First-principles data

With LC-ωPBE, we obtain for NaSb in P21/c (on the r2SCAN+rVV10 structure) a computed band gap of 4.96 eV. When NaSb (P21/c) is measured, the band gap is 0.82 eV.